| compound | symmetry | system | theory | result |
|---|---|---|---|---|
| Ba4Co4SiGe3 | I4mm | under biaxial strain of +1% in the (001) plane, other dimensions fixed | N12 | theoretical band gap 0.00 eV |
| Lu(OH)2Cl | Pnma | - | r2SCAN+rVV10 and r2SCAN | conduction-band Fröhlich electron–phonon coupling constant 3.29; polaron binding energy E_pol (electron) 161 meV; polaron mass for electrons 2.0 m_0; hole–LO-phonon Fröhlich coupling α_h 4.60; h⁺ polaron binding energy 232 meV; average LO phonon energy 47 meV |
| Ca3Pd6PtB2 | R-3m | - | r2SCAN | cell volume per atom 16.5 Å^3/atom |
| Cs2Th(NO3)6 | P21/c | - | HSE06 | theoretical band gap 5.81 eV |
| Ag3Au8Zn2 | Cmmm | - | r2SCAN | volume-specific absorption cross-section σ_abs/V of a small sphere in H₂O (400–700 nm) 28 μm²/μm³; volume-specific absorption cross-section σ_abs/V of a small sphere in H₂O (700–1350 nm) 2.8 μm²/μm³ |
| LaPd2ZnAl | P4/nmm | - | r2SCAN | colour parameter L* 82; a* coordinate in CIELAB color space -6; CIELAB yellow-blue coordinate b* 12; CIELAB chroma C* 13 |
| SrZn2Si2 | I4/mmm | - | r2SCAN | colour parameter L* 76; a* coordinate in CIELAB color space 2; CIELAB yellow-blue coordinate b* -3; CIELAB chroma C* 4 |
| Mg2Rh5ZnB2 | P4/mbm | - | r2SCAN | absolute value of the nuclear quadrupole coupling constant of zinc 0.336 MHz; frequency of the uppermost Zn NQR line 0.101 MHz; principal EFG component V_zz at the B site 0.41 ×10²¹ V/m²; (V_xx − V_yy)/V_zz at the B site 0.16; absolute value of the nuclear quadrupole coupling constant of boron 0.405 MHz; frequency of the uppermost B NQR line 0.204 MHz |
| Sc2IrAl3 | R-3m | - | r2SCAN | reflectance trough wavelength 650 nm; dip reflectance 55 % |
| Y4Ga2O | I4/mmm | - | r2SCAN | single-crystal elastic constant C11 171 GPa; single-crystal elastic constant C12 42.3 GPa; single-crystal elastic constant C13 36.4 GPa; single-crystal elastic constant C33 131 GPa; single-crystal elastic constant C44 42.3 GPa; single-crystal elastic constant C66 59.4 GPa |
| Cd24ZnBe7O32 | Cm | - | HSE06 | ΔH_f -1.38 eV atom⁻¹ |
| TiV2Ir9 | P4/mmm | - | r2SCAN | number of 3d electrons per titanium atom in filled states 2.8; band center ε_3d − E_F of occupied Ti states -2.82 eV; number of 3d electrons per vanadium atom in filled states 3.8; band center ε_3d − E_F of occupied V states -2.67 eV; number of 5d electrons per iridium atom in filled states 7.9; band center ε_5d − E_F of occupied Ir states -3.64 eV |